| formula | symmetry | system | theory | remark | result | observed |
|---|---|---|---|---|---|---|
| theta-alumina | - | - | GW (G0W0 from r2SCAN) | - | computed energy band gap 8.07 eV | band gap 7.4 eV (θ) |
| Mg1 Ni6 Zn5 | Immm | - | r²SCAN | - | ρλ product along the least favorable axis 16.6 ×10⁻¹⁶ Ω m² | - |
| Ir (111)/CaZrO₃ (001) interface | - | - | r2SCAN+rVV10 with HSE06 band edges | - | ΦBn 2.33 eV | - |
| As1 Cr1 O6 Sn1 | P4₂nm | (100) slab | r2SCAN+U | - | adsorption energy E_ads of H₂O on a surface metal or metalloid cation -1.58 eV; adsorption energy E_ads of NH₃ on a surface metal or metalloid cation -1.89 eV; adsorption energy difference (H₂O minus NH₃) at a metal or metalloid cation site 0.31 eV | - |
| Ag2GeTeO6 | R3 | holes | HSE06 + spin-orbit coupling | - | thermopower S with 1e+18 carriers/cm³ at 600 K 803 uV/K; thermopower S with 1e+19 carriers/cm³ at 600 K 605 uV/K; thermopower S with 1e+20 carriers/cm³ at 600 K 406 uV/K; thermopower S with 1e+21 carriers/cm³ at 600 K 209 uV/K | - |
| a-Si₀.₀₆As₀.₂₇Te₀.₄₉S₀.₁₈ | - | - | r2SCAN+rVV10 | a learned potential made the glass | material density 4.76 g/cc | - |
| Pd2P2O7 | C2/c | - | r2SCAN + spin-orbit coupling | The undoped crystal's own electrons and holes change the coefficient by 10 μV/K or more up to 10¹⁹ per cm³ at 900 K, and the second set's often at heavier doping and lower temperature too. Those values, of which some even have their sign reversed, hang on the gap, and on giving electrons and holes the same relaxation time. r2SCAN usually makes a gap too narrow. HSE06 gives these bands a gap of 2.85 eV; The holes are so heavy that they may hop rather than move in bands, which the calculation assumes | undoped thermopower at 600 K with ∇T along the direction of best electrical conduction -947 uV/K; undoped thermopower at 900 K with ∇T along the direction of best electrical conduction -666 uV/K; Seebeck coeff. (intrinsic, 2nd most conductive direction, 600 K) -921 uV/K; Seebeck coeff. (intrinsic, 2nd most conductive direction, 900 K) -629 uV/K; zero-doping Seebeck coefficient at 600 K in the third most conductive principal direction -590 uV/K; zero-doping Seebeck coefficient at 900 K in the third most conductive principal direction -392 uV/K | - |
| Bi1 Cs1 Hg1 | Cmcm | - | r²SCAN | - | D_calc 6.28 g/cc; energy relative to competing phases 69 meV atom⁻¹; E_coh per atom 1.49 eV/atom | - |
| Ga1 O6 Sb1 Zr1 | P4₂nm | 300 K | r²SCAN | - | phonon frequency below which 50% of the heat is carried for a grain size of 100 nm 106 cm^-1; phonon frequency below which 90% of the heat is carried for a grain size of 100 nm 256 cm^-1 | - |
| Al1 As1 Ga2 P2 | P3̄m1 | - | r²SCAN | - | product of resistivity and electron mean free path along the c direction 12.54 10⁻¹⁶ Ω m² | - |
| Ge3 La4 | I4̄3d | Si(Ge) defect, 1/12 substitution | GGA-PBEsol | - | ΔE_sub 0.42 eV | - |
| Ni6GeAs | P4/mmm | - | r²SCAN | - | Ni–As nearest-neighbor distance 2.50 Å; Ni–Ge nearest-neighbor distance 2.50 Å; distance between nearest nickel atoms 2.50 Å | - |
| GdTmAg2O4 | P-3m1 | - | r²SCAN | - | VB1–VB2 splitting in the spin channel of the VBM 0.00 eV | - |
| C1 Hf2 Tl1 | P6₃/mmc | - | r²SCAN | - | electric field gradient Vzz at Hf 11.1 ×10²¹ V/m²; EFG asymmetry parameter η at the Hf site 0.00; absolute value of eQV_zz/h at the hafnium nucleus 906 MHz; highest ν_NQR(Hf) 194 MHz; electric field gradient Vzz at Tl -63.6 ×10²¹ V/m²; EFG asymmetry parameter η at the Tl site 0.00 | - |
| Mo1 O8 P2 | P2₁2₁2 | - | r2SCAN+rVV10 | - | effective DOS Nv (T = 300 K) 2.3e+21 per cm³; ΔE(VB1–VB2) 0.00 eV | - |
| Hf2CBi2 | R-3m | - | r2SCAN+rVV10 | - | unscreened Drude ħω_p 5.78 eV; lowest unscreened intraband plasma energy over electric-field directions 1.61 eV; energy of the lowest plasmon mode 15.95 eV; −ε1/ε2 at 633 nm 0.17; absorptance averaged over the solar spectrum in the opaque limit 42 %; luminous transmittance of a 10 nm thick film 24 % | - |
| Pt2 Ru1 Y3 | P4/mmm | - | r²SCAN | - | energy width ΔE of the hyperbolic window 0.00 eV; mean ε2 over 800–2500 nm (interband only, no Drude term) 35 | - |
| Co1 Cu2 Pd9 | P4/mmm | - | r²SCAN | - | local magnetic moment on Co 2.36 μ_B | - |
| Co2 Ru1 Sn1 | Fm3̄m | - | r²SCAN | - | ΔEf 0.13 eV/atom | - |
| Ba1 Br6 Pa1 | C2/m | - | r2SCAN+rVV10 | - | ΔEf -1.96 eV/atom | - |
| C14H10FNOS | P-1 | - | r2SCAN+rVV10 | - | electric field gradient Vzz at O 17.2 ×10²¹ V/m²; EFG asymmetry parameter η at the O site 0.66; absolute value of eQV_zz/h at the oxygen nucleus 10.6 MHz; highest ν_NQR(O) 2.98 MHz; electric field gradient Vzz at N -7.41 ×10²¹ V/m²; EFG asymmetry parameter η at the N site 0.12 | - |
| ordered ZnSe₀.₈Te₀.₂ | Imm2 | Liᵢ× defect, relative to the pure elements, supercell of 30 atoms | LDA | doubtful: it includes the strain energy of another functional's geometry | formation energy E_f 0.14 eV | - |
| PbZnTe2 | R3m | sheet, 3 layers | r2SCAN+D3(BJ) | doubtful | surface EA 4.39 eV | - |
| Cu (100)/Cs₂S (100) Schottky contact | - | - | r2SCAN+rVV10 with HSE06 band edges | this method failed a lab check: a barrier's change between two metals on one substrate | ΦBn 2.77 eV; ΦBp 0.444 eV | - |
| C13H19NO2 | P-1 | - | r2SCAN+rVV10 shifted to the HSE06 gap | - | long-wavelength refractive index 1.68; optical dielectric constant 2.81; real refractive index (589 nm) 1.70; birefringence in the long-wavelength limit 0.183; birefringence (λ = 589 nm) 0.216; constringence 33 | - |
| Pt2 W1 | Cmcm | (010) slab | r²SCAN | - | work function 5.26 eV | - |
| Br3 Cs1 In1 | P1̄ | (001) slab, thickness t = 8.7 Å | r²SCAN | - | computed energy band gap 3.28 eV | - |
| strontium lutetium oxide | Cmcm | - | r²SCAN | - | electron effective mass along the a axis 0.41 m₀; electron effective mass along [010] 0.68 m₀; me*[001] 1.3 m₀ | - |
| Ti4GaC2O | P-6m2 | - | GGA-PBEsol | - | ΔEf -1.37 eV/atom | - |
| Pb3ZrTi2O9 | Pmm2 | - | r²SCAN | - | absolute value of eQV_zz/h at the titanium nucleus 19.8 MHz; highest ν_NQR(Ti) 4.23 MHz | - |
| Al2 Ga1 Zr1 | I4/mmm | P = 5 GPa | LDA | - | density of states within about 0.2 eV of the Fermi energy 0.295 states/eV per atom; mean magnitude of the group velocity on the Fermi surface 6.836 10⁵ m/s | - |
| S6 Sn1 Ti1 Zr1 | R3 | - | rev-vdW-DF2 | - | computed energy band gap 0.21 eV | - |